PBE gives MnCl2 (No. 166) a conventional cell volume (hexagonal axes) of 240.6 Å³ and a number of formula units Z of 3. r²SCAN gives NaO3 (No. 44) a unit cell volume (8 atoms) of 98.56 Å³ and a volume per atom of 12.32 Å³. r²SCAN predicts that Cd4OF6 (No. 137) has a unit cell volume of 305.1 Å³ and a number of atoms in the cell of 22. r²SCAN predicts that ZrMnP (No. 62) has a unit cell volume (12 atoms) of 177.7 Å³.